Computed values

[TPSS] C2 Nb3 Si2 V1 [#156]: unit-cell volume (8 atoms) = 106.6 Å³